HSE03 gives an In-on-Tl substitution in GaTlO$_2$ (Ima2) (1 in 8) a calculated widest gap near the Fermi level of 2.368 eV and a calculated gap between filled and empty levels of 2.368 eV. DFT-r2SCAN gives MoTi$_4$C$_4$N (R$\bar{3}$m) a mean interband ε2 from 800 to 2500 nm of 32. DFT-r2SCAN gives Cs4SrMg3F12 (R-3m) a mean electron mass of 0.46 electron masses. r2SCAN shifted to the HSE06 gap predicts that Nb$_4$Na$_2$O$_{11}$ (Cc) has a refractive index at 589 nm (at 7° from a) of 2.22, a refractive index at 589 nm (along b) of 2.30 and a refractive index at 589 nm (nearly perpendicular to the ab plane) of 2.35.